crystal; space group; theory; result
Mg3Zn2CdS3Se3; Cm; DFT (r2SCAN); "unit cell volume 567.4 Å³; number of atoms in the cell 24; volume per atom 23.64 Å³"
Hf2TiVSi4; Pmm2; DFT (PBEsol); unit cell volume (Z = 1) 123.0 Å³